LDA predicts that Mg2Zn3Te5 (I-4m2, No. 119) has a conventional cell volume of 583.9 Å³ and a number of formula units Z of 2.

PET-MAD-S 1.6 (machine-learned potential) predicts that In3GaN4 (Pm, No. 6) has a conventional cell volume (8 atoms) of 115.5 Å³ and a volume per atom of 14.44 Å³.

MACE-MPA-0 (machine-learned potential) gives HfCr2 (Fd-3m, No. 227) a conventional cell volume of 364.0 Å³ and a number of formula units Z of 8.

PET-OMat-S (machine-learned potential) predicts that TaWAl6 (P-6m2, No. 187) has a conventional cell volume (Z = 1) of 126.8 Å³.

PET-MAD-S 1.6 (machine-learned potential) gives In6P3As2Sb (P3m1, No. 156) a conventional cell volume of 336.2 Å³ and a number of formula units Z of 1.

r²SCAN gives Mo3O8F2 (P1) a conventional cell volume (13 atoms) of 168.7 Å³ and a volume per atom of 12.98 Å³.

r²SCAN predicts that HfCrB4 (P6/mmm, No. 191) has a conventional cell volume (Z = 1) of 53.28 Å³.

r2SCAN+rVV10 predicts that BaAuBr (P-3m1, No. 164) has a conventional cell volume of 207.4 Å³ and a number of atoms in the cell of 6.

PBE gives Y3TaO7 (Cmcm, No. 63) a conventional cell volume of 590.5 Å³ and a number of atoms in the cell of 44.

PET-OMAD-S (machine-learned potential) gives La4PtO8 (Cmmm, No. 65) a conventional cell volume (26 atoms) of 383.0 Å³.

PBE predicts that MgZnTe2 (Pm, No. 6) has a conventional cell volume of 127.3 Å³ and a number of atoms in the cell of 4.

PBE predicts that AlGa2P3O12 (C2, No. 5) has a conventional cell volume of 490.7 Å³, a number of formula units Z of 2 and a volume per atom of 13.63 Å³.